Task: estimate the r2SCAN+rVV10 result for C₃₅H₃₈O₅ in P1, triclinic.
Answer: density of states effective mass for electrons 18 m₀, NC (300 K) 1.9e+21 cm^-3, energy offset of the second conduction band from the first 0.32 eV, effective mass of a hole (m*h) 16 m₀, m*_DOS,h 10 m₀ and Nv at 300 K 8.4e+20 cm^-3

Q: What does r2SCAN+rVV10 give for rhombohedral As (0001) deposited on trigonal Ti₆O (0001)?
A: The work of separation is 2.89 J/m^2, the minimum atom–atom distance between film and substrate is 2.56 Å and the V_CPD is -0.01 eV.

Task: estimate the B3LYP result for Cd₂BiPS₆ in Cmc2₁, orthorhombic.
Answer: calculated Eg 2.36 eV

Task: estimate the r2SCAN result for Na₂Li₃CuO₄ in C2/m, monoclinic.
Answer: ΔE_hull 43 meV per atom, cohesive energy of the solid 3.75 eV/atom and density 2.96 g/cm^3

Q: What does rVV10 give for 1T-VSe₂ in P3̄m1, trigonal?
A: The average DOS within approximately ±0.4 eV of the Fermi level is 0.701 states/eV per atom, the spin polarization near EF is 28.35 % and the maximum site-projected spin moment is 0.796 μB.

Q: What does r2SCAN give for the 57Fe Mössbauer spectrum of Fr2TlFeO4 in I-4?
A: The Fe IS vs. α-Fe is 0.29 mm/s, the quadrupole splitting (QS) at the Fe site is 0.32 mm/s, the Fe-site Vzz is 1.93 ×10²¹ V/m², the Fe-site field-gradient asymmetry parameter is 0.00 and the spin magnetic moment in the Fe atomic sphere is 3.60 μB.

Task: estimate the r2SCAN result for Mg4PtZn in F-43m.
Answer: DOS(EF) (with SOC) 0.36 per eV per atom and E_coh with spin-orbit coupling 2.65 eV/atom

Q: What does r2SCAN+U+rVV10 give for FeCl₃ in P312, trigonal?
A: The electron occupation of the 3d subshell per iron atom is 5.8, the occupied Fe 3d band centre relative to the VBM is -5.73 eV, the electron occupation of the 3p subshell per chlorine atom is 5.5 and the occupied Cl 3p band centre relative to the VBM is -1.74 eV.

Task: estimate the r2SCAN+rVV10 result for Rb₂CuAuBr₆ in I4/mmm, tetragonal.
Answer: distance between the nearest copper and bromine atoms 2.32 Å, distance between the nearest gold and bromine atoms 2.50 Å and distance between the nearest rubidium and bromine atoms 3.73 Å

Q: What does r2SCAN give for Ta₄Co₄Ir₅ in I4/m, tetragonal?
A: The Co–Co nearest-neighbor distance is 2.41 Å, the distance between the nearest tantalum and cobalt atoms is 2.58 Å and the distance between the nearest tantalum and iridium atoms is 2.63 Å.

Q: What does r2SCAN give for TaNbWRu in F4̄3m, cubic?
A: The electronic DOS at the Fermi energy is 0.31 per eV per atom.

Q: What does r2SCAN+rVV10 give for MgPTe₃ in R3̄, rhombohedral?
A: The elastic stiffness constant C11 is 73.4 GPa, the elastic stiffness constant C12 is 19.1 GPa, the elastic stiffness constant C13 is 9.7 GPa, the elastic stiffness constant C33 is 26.4 GPa, the elastic stiffness constant C44 is 10.7 GPa and the elastic stiffness constant C14 is -0.3 GPa.

Q: What does r2SCAN with HSE06 band edges give for a lithium substitutional on strontium in SrTeO₄ in Pbcn, orthorhombic?
A: The N_unpaired (q = +2) is 1, the N_unpaired (q = +1) is 0.00, the N_unpaired (q = 0) is 1 and the N_unpaired (q = -1) is 0.00.

Q: What does r2SCAN+SOC give for Cs₂Li₃AlO₄ in Ibam, orthorhombic?
A: The spin splitting ΔEVB is 0.00 meV, the spin-splitting parameter α of the valence band is 0.00 eV Å, the spin splitting ΔCB is 0.00 meV and the spin-splitting parameter α of the conduction band is 0.00 eV Å.

Q: What does r2SCAN with HSE06's shift give for amorphous Al80Sc20 oxynitride with 35% N (remark: a learned potential made the glass)?
A: The calculated Tauc gap energy ET is 4.472 eV and the index of refraction at 633 nm is 1.932.

Q: What does PBEsol+DMFT at 600 K, paramagnetic give for Sr₁₀MnRu₄O₂₀ in I4/mmm, tetragonal?
A: The largest single-axis instantaneous local moment from dynamical mean-field theory is 3.18 μB, the largest dynamically screened local magnetic moment along a single axis in the paramagnetic phase (DMFT) is 2.98 μB and the paramagnetic DFT+DMFT gap is 0.0 eV.

Q: What does r2SCAN give for Zr₂TaC₂N in I4/mmm, tetragonal?
A: The c-axis resistivity–mean free path product is 11.02 10⁻¹⁶ Ω m².

Q: What does r2SCAN+U give for MgTi2VO6 in R3?
A: The elastic stiffness constant C15 is 4.0 GPa.

Q: What does r2SCAN+SOC give for valence-band holes in La₂Bi₄O₉ in C2, monoclinic?
A: The maximum PF/τ at 300 K is 8.7 ×10¹⁰ W/(m K² s), the maximum PF/τ at 600 K is 13 ×10¹⁰ W/(m K² s) and the maximum PF/τ at 900 K is 14 ×10¹⁰ W/(m K² s).

Q: What does r2SCAN give for YB₁₂ in Fm3̄m, cubic?
A: The Im ε_inter at ħω = 0.5 eV is 6.4, the Im ε_inter at ħω = 0.75 eV is 6.5, the Im ε_inter at ħω = 1 eV is 5.7, the Im ε_inter at ħω = 1.25 eV is 2.3, the Im ε_inter at ħω = 1.5 eV is 1.2 and the Im ε_inter at ħω = 2 eV is 5.5.

Task: estimate the r2SCAN result for ordered Sr₀.₇₅Ca₀.₂₅Mg₂ in R3m, rhombohedral.
Answer: average interband contribution to Im(ε) in the 800–2500 nm range 36

Task: estimate the PBEsol result for Sr₂SnPbSi in Pm, monoclinic (-1.2% (010) biaxial strain).
Answer: lowest zone-center optical phonon frequency (negative if imaginary) 49.16 1/cm

Task: estimate the r2SCAN+U result for RbGdNiO₃ in Cmcm, orthorhombic.
Answer: electron occupation of the 4p subshell per rubidium atom 6.0, occupied Rb 4p band centre relative to the VBM -10.49 eV, electron occupation of the 5d subshell per gadolinium atom 1.3, occupied Gd 5d band centre relative to the VBM -2.79 eV, electron occupation of the 4f subshell per gadolinium atom 7.1 and occupied Gd 4f band centre relative to the VBM -2.39 eV

Task: estimate the r2SCAN result for Ca₂MnAlSe₅ in Cmc2₁, orthorhombic.
Answer: modulus of the aluminum nuclear quadrupole coupling e²Qq/h 4.83 MHz and highest ν_NQR(Al) 1.39 MHz

Task: estimate the r2SCAN result for Zr₄NiP in P4/mcc, tetragonal.
Answer: modulus of the nickel nuclear quadrupole coupling e²Qq/h 11.1 MHz, highest ν_NQR(Ni) 5.53 MHz, P-site Vzz 7.94 ×10²¹ V/m² and P-site field-gradient asymmetry parameter 0.00

Q: What does r2SCAN+U give for PbBi₂Fe₂TiO₉ in Cmm2, orthorhombic?
A: The electron occupation of the 6p subshell per bismuth atom is 1.3, the occupied Bi 6p band centre relative to the VBM is -3.76 eV, the electron occupation of the 3d subshell per iron atom is 5.7, the occupied Fe 3d band centre relative to the VBM is -5.51 eV, the electron occupation of the 3d subshell per titanium atom is 1.9 and the occupied Ti 3d band centre relative to the VBM is -3.30 eV.

Q: What does r2SCAN+rVV10 give for K₂Ba₆Cd₇Sn₉Ge₃₀(022̄1) in R3, rhombohedral (remark: perhaps lowered by a distortion)?
A: The surface energy is 0.78 J/m^2.

Q: What does r2SCAN shifted to the HSE06 gap+SOC give for LiGe3SbTe5 in R3m?
A: The refractive index extrapolated to infinite wavelength is 5.57, the ion-clamped dielectric constant is 31.0, the index of refraction at 589 nm is 5.62, the optical birefringence (λ → ∞) is 0.625, the birefringence Δn at 589 nm is 1.857 and the energy at which direct absorption first reaches 1 per micrometre is 0.80 eV.

Task: estimate the r2SCAN+rVV10 result for In₂SiS₃ in P1̄, triclinic.
Answer: density of states effective mass for electrons 1.2 m₀, NC (300 K) 3.1e+19 cm^-3, energy offset of the second conduction band from the first 0.42 eV, effective mass of a hole (m*h) 0.49 m₀, m*_DOS,h 0.91 m₀ and Nv at 300 K 2.2e+19 cm^-3

Q: What does LDA give for HfTe in P6̄m2, hexagonal?
A: The average DOS within approximately ±0.2 eV of the Fermi level is 0.117 states/eV per atom.

Q: What does MACE-MPA-0 (machine-learned potential) give for a neutral O vacancy (site 5 of 10) in Sc4HfTiO10 in Cm (48-atom cell, from the pure elements)?
A: The formation energy is 5.15 eV.

Q: What does r2SCAN give for the (101) surface of Ca4YS5 in I4/mmm (ending in half a plane of Ca over S and Y)?
A: The workfunction is 2.85 eV.